Calculated properties

r²SCAN predicts that Ag2BeGeSe4 (I-4) has a magnetic moment per atom of 0.00 Bohr magnetons per atom. r²SCAN with hybrid band edges predicts that amorphous Tm0.9Nb0.1O1.6 on Ge (remark: a learned potential made the glass; this method failed its lab check; 4f levels left out) has an electron tunneling barrier of 2.517 eV and a hole tunneling barrier of 2.496 eV. r²SCAN gives Na2Tl2IrO6 (C2/m) an average volume per atom of 14.2 Å³ per atom. r²SCAN gives the (010) facet of orthorhombic perovskite CaVO$_{3}$ (remark: on the CaO side of (010), nearest to Ca and O) a dissociative adsorption barrier of gas-phase H$_{2}$ (r2SCAN) of 0.043 eV, an activation barrier E$_{a}$ for H$_{2}$(ads) dissociation calculated with the r2SCAN functional of 0.15 eV and an E$_{TS}$ for H$_{2}$ dissociation in r2SCAN of 0.04 eV. r²SCAN predicts that the (110) facet of HfTi$_{2}$N (Cmmm) (outermost layer Hf, subsurface Ti and, on the other side, outermost layer Ti, subsurface N) has an average surface energy of the two slab faces of 2.54 J m⁻² and a mean surface stress (f$_{xx}$ + f$_{yy}$)/2 (tension positive) of 1.5 N/m. r²SCAN+U gives BaNdMn$_{2}$O$_{5}$ (P4/mmm) a T$_{lum}$ (film thickness 10 nm) of 94 %, a spectral extent of optical hyperbolicity of 1.05 eV and an average interband contribution to Im(ε) in the 800–2500 nm range of 0.10. PET-MAD-S 1.6 (machine-learned potential) gives Au$_{4}$Ag$_{2}$ZnCd (I4/mmm) (+3% [110] uniaxial strain, lateral dimensions fixed) a lowest q = 0 optical phonon frequency ν$_{opt}$ (minus sign if imaginary) of 43.00 cm-1. r²SCAN predicts that Ag$_{3}$Au$_{3}$Al$_{2}$ (P$\bar{6}$2m) has an unscreened Drude plasma energy of 5.71 eV, a lowest unscreened intraband plasma energy over electric-field directions of 5.29 eV, a plasmonic figure of merit −ε′/ε″ at 633 nm of 0.53, a solar absorptance of an opaque sample of 30 %, a T$_{lum}$ (film thickness 10 nm) of 19 % and a spectral extent of optical hyperbolicity of 0.00 eV. r²SCAN+rVV10 predicts that Ca$_{2}$P$_{2}$S$_{6}$ (R$\bar{3}$) has an E_above_hull of 74 meV atom⁻¹, a cohesive energy of the solid of 4.19 eV per atom and a crystallographic density D$_{x}$ of 2.35 g/cm3. r²SCAN gives TbRu3B2 (P6/mmm) an unscreened Drude plasma energy of 4.55 eV, a lowest unscreened intraband plasma energy over electric-field directions of 3.99 eV, a plasmonic figure of merit −ε′/ε″ at 633 nm of 0.25, a solar absorptance of an opaque sample of 38 %, a T$_{lum}$ (film thickness 10 nm) of 34 % and an average interband contribution to Im(ε) in the 800–2500 nm range of 45. r²SCAN+rVV10 predicts that C14H13N3O7Zn (P-1) has a C 2p orbital occupancy per atom of 2.7, a mean energy of the filled carbon 2p states measured from the valence band edge of -5.16 eV, an O 2p orbital occupancy per atom of 4.7 and a mean energy of the filled oxygen 2p states measured from the valence band edge of -4.08 eV. r²SCAN+rVV10 and r²SCAN gives CaBr2·6H2O (P321) a frequency of the strongest IR mode of 3526 cm-1, an intensity of the strongest infrared line of 4845 km/mol, a sum of infrared (IR) band intensities of 17296 km/mol and a highest polar longitudinal optical phonon frequency of 3654 cm-1. r²SCAN+rVV10 predicts that a Fm$\bar{3}$m platinum (100)/Pnma bismuth sulfide (100) junction, coincidence cell 2 (remark: this method failed a lab check: work of separation) has an ideal work of separation (W$_{sep}$) of 1.87 J m⁻². r²SCAN+U predicts that GaCrF$_{6}$ (R$\bar{3}$) (600 K) has a lattice thermal conductivity along the a axis of 5.4 W/mK, a κ$_{L}$ along b of 5.4 W/mK and a κ$_{L}$ along c of 8.1 W/mK. PET-MAD-S 1.6 (machine-learned potential) predicts that CsHgInBr$_{6}$ (P312) has a lowest q = 0 optical phonon frequency ν$_{opt}$ (minus sign if imaginary) of 25.66 cm-1. r²SCAN gives LaPmO$_{2}$Cl$_{2}$ (P4mm) a shortest Pm–O distance of 2.34 Å, a shortest La–O distance of 2.37 Å, a shortest Pm–Cl distance of 3.10 Å and a shortest La–Cl distance of 3.16 Å. r²SCAN predicts that SrCaNi$_{2}$Sn$_{2}$Ge$_{4}$ (Aem2) (2/2 superlattice) has a N(E) within ~0.4 eV of E$_{F}$ of 0.331 states/eV per atom. r²SCAN predicts that Sc$_{6}$MgZn$_{5}$ (Immm) has a principal EFG component V$_{zz}$ at the Mg site of -0.23 ×10²¹ V/m², an electric field gradient asymmetry η at the magnesium nucleus of 0.16, a magnitude of the Mg quadrupole coupling constant of 1.09 MHz and a highest nuclear quadrupole resonance frequency of magnesium of 0.324 MHz. r²SCAN + spin-orbit coupling gives valence-band holes in pseudobrookite Sc$_{2}$TiO$_{5}$ a (S²σ/τ)_max at T = 300 K of 12 ×10¹⁰ W/(m K² s), a (S²σ/τ)_max at T = 600 K of 28 ×10¹⁰ W/(m K² s) and a (S²σ/τ)_max at T = 900 K of 38 ×10¹⁰ W/(m K² s). r²SCAN, from the Fermi surface gives Sc$_{2}$CF (P4/mmm) a mean free-carrier plasma frequency ω$_{pl}$ of 4.35 eV. r²SCAN gives RhSb on CdSe(000-1) an interfacial energy of 0.82 J m⁻². r²SCAN+rVV10 gives As and Sn on each other's sites in Sn4As3 (R-3m) (charge: 0) an energy required to interchange two atoms on nearby lattice sites of 0.72 eV. r²SCAN predicts that YPtZn (Cmcm) has a ratio of absorption cross-section to particle volume for a small sphere suspended in water at wavelengths of 400 to 700 nm of 24 μm²/μm³ and a ratio of absorption cross-section to particle volume for a small sphere suspended in water at wavelengths of 700 to 1350 nm of 5.9 μm²/μm³. r²SCAN+rVV10 predicts that the (100) surface of Ba2InSbS5 (Pnma) has a surface energy γ of 0.40 J m⁻².